Computed values

compound  space group  theory  result
BSe (boron monoselenide)  Fmm2  HSE06+D3  volume of the unit cell 265.2 Å³; number of formula units Z 8
RbSm₂CuS₄  Cmcm  r²SCAN  conventional cell volume 785.6 Å³; number of formula units Z 4; volume per atom 24.55 Å³